Simulation summary

compound, space group, system, theory, remark, result, observed
FeAgTlBr4, I-4, -, r2SCAN+U+rVV10, -, "electrons per atom (filled shells, Tl 6s) 2.0; band centre from the valence band top (filled shells, Tl 6s) -3.78 eV; electrons per atom (filled shells, Tl 6p) 0.8; electrons per atom (filled shells, Ag 4d) 9.9; band centre from the valence band top (filled shells, Ag 4d) -2.14 eV; electrons per atom (filled shells, Fe 3d) 6.2", -
UAg2K2Te4, C2/m, -, DFT-HSE06, -, theoretical least direct gap 1.30 eV, -
AgAlO2, Pna21, -, DFT-HSE06, -, theoretical widest gap near the Fermi level 2.404 eV; theoretical gap between filled and empty levels 2.404 eV, band gap 2.95 eV (orthorhombic β)
Y12Fe5Pb, Immm, -, DFT (LDA), -, density 6.30 g/cm³; energy above competing phases 2 meV/atom; states at Fermi level 1.13 per eV per atom, -
MgCd2WN4, I-42m, -, DFT-PBEsol, -, lowest optical phonon at the zone centre (negative if imaginary) 110.6 cm⁻¹; mean electronic relative permittivity 6.518; long-wavelength refractive index (mean over directions) 2.553; birefringence (extraordinary less ordinary index) 0.165, -
AgTa3, Cmmm, -, DFT-r2SCAN, -, field gradient Vzz (Ag) -9.04 ×10²¹ V/m²; field gradient's asymmetry (Ag) 0.66, -
MnNa2Br2Cl2, Cmmm, -, r2SCAN+U+rVV10, -, field gradient Vzz (Cl) 3.37 ×10²¹ V/m²; field gradient's asymmetry (Cl) 0.06; quadrupole coupling size (Cl) 6.66 MHz; highest NQR line (Cl) 3.33 MHz, -
AgSrTeF, P4/nmm, -, DFT-r2SCAN, -, energy of formation -2.16 eV/atom, -
garnet-type Ca3Ge3V2O12, -, -, DFT-r2SCAN, -, energy of formation -2.61 eV/atom, -
YGa2/4H-SiC(000-1) Schottky junction, -, -, r2SCAN with HSE06 band edges, this method failed its lab check, electron barrier 1.96 eV; hole barrier 1.18 eV, -
boron nitride, F-43m, boron vacancy (V_B), DFT-HSE06, v_B(-3) may not be converged, net spin moment (charge -3) 0 μB, -
Ni6Mg2BC, Fm-3m, -, DFT-r2SCAN, -, site moments (Ni) 0.19 μB; site moments (C) 0.04 μB, -
In3K2RbBr6, C2/m, -, r2SCAN+rVV10, -, mean electron mass 0.46 m_e, -
AlZnPt2Co2Ti2, P-4m2, -, DFT-r2SCAN, "metallic, and in good metals electrons carry most of the heat", bulk over shear modulus 2.25; longitudinal sound speed 5.34 km/s; transverse sound speed 2.82 km/s; mean sound speed 3.15 km/s; Debye temperature 391 K; minimum lattice thermal conductivity 1.1 W/(m K), -
SnLa2, I4/mmm, -, DFT-r2SCAN, -, interband ε2 (3 eV) 17; interband ε2 (5 eV) 5.7, -
Pb3CuHf5, P63/mcm, -, DFT-r2SCAN, -, interband ε2 (3 eV) 16; interband ε2 (5 eV) 14, -
MgScAl6, P4/mmm, -1% biaxial strain in the (001) plane, MS-B86bl, -, volume 17.4 Å³/atom, -
K2OHBr, P21/m, p-type transport, HSE06 + SOC, -, Seebeck coefficient at 300 K (doping 1e+18 per cm³) 633 μV/K; Seebeck coefficient at 300 K (doping 1e+19 per cm³) 435 μV/K; Seebeck coefficient at 300 K (doping 1e+20 per cm³) 245 μV/K, -
Ti2MgO4, Imm2, -, r2SCAN+U, -, bulk modulus 123 GPa, -
Na3Ag3CdBr8, R-3m, -, r2SCAN+rVV10, -, field gradient Vzz (Na) -0.077 ×10²¹ V/m²; field gradient's asymmetry (Na) 0.67; quadrupole coupling size (Na) 0.192 MHz; highest NQR line (Na) 0.103 MHz; field gradient Vzz (Ag) 0.51 ×10²¹ V/m²; field gradient's asymmetry (Ag) 0.46, -
InP5, Pmc21, conduction-band electrons, r2SCAN + SOC, "The undoped crystal's own electrons and holes change the coefficient by 10 μV/K or more up to 10¹⁸ per cm³ at 600 K and up to 10¹⁹ at 900 K, and the second set's often at heavier doping and lower temperature too. Those values hang on the gap, and on giving electrons and holes the same relaxation time. r2SCAN usually makes a gap too narrow. HSE06 gives these bands a gap of 0.90 eV", highest power factor over relaxation time (300 K) 9.8 ×10¹⁰ W/(m K² s); highest power factor over relaxation time (600 K) 25 ×10¹⁰ W/(m K² s); highest power factor over relaxation time (900 K) 37 ×10¹⁰ W/(m K² s), -
Bi3TiO7, C2221, "(110) surface, ending in half a plane of O over 2 O", DFT-r2SCAN, -, work function 4.89 eV, -
"junction between InAs and MgSeTe (Te fraction 0.1875), pseudomorphic on InAs(110)", -, -, HSE06 + SOC, this method failed a lab check: barrier for electrons, electron barrier from the first layer into the second 1.296 eV, -
amorphous Si3N4 on GaAs(001), -, -, r2SCAN with HSE06 band edges, not checked against measurements, hole barrier 0.71 eV; photoemission threshold 3.06 eV, -